Calculated properties

With r2SCAN meta-GGA, we obtain for CaHf7O15 in P-1 a calculated E$_g$^dir (with SOC) of 4.59 eV. With r2SCAN+rVV10, we obtain for RbK2TlI4 in P2/m a calculated E$_g$^dir (with SOC) of 3.48 eV. With r2SCAN meta-GGA, we obtain for CaSn2S3 in P21/m a calculated E$_g$^dir (with SOC) of 1.12 eV. With r2SCAN meta-GGA, we obtain for Sb$_2$O$_3$ in P2$_1$/c, No. 14 a calculated E$_g$^dir (with SOC) of 3.12 eV. When Sb2O3 (orthorhombic, Pccn) is measured, the optical gap is 3.3 eV. With r2SCAN+rVV10, we obtain for GeI2O6F2 in P21 a calculated E$_g$^dir (with SOC) of 4.21 eV. With r2SCAN+rVV10, we obtain for RbLaTeBr$_2$ in Cmcm, No. 63 a calculated E$_g$^dir (with SOC) of 1.28 eV. With r2SCAN+rVV10, we obtain for Cs$_2$NaTl$_3$Cl$_6$ in C2/m, No. 12 a calculated E$_g$^dir (with SOC) of 3.59 eV. Calculations on C$_3$H$_{20}$Cl$_2$N$_2$O$_5$Pt in P-1, No. 2 with r2SCAN+rVV10 yield a calculated E$_g$^dir (with SOC) of 2.39 eV.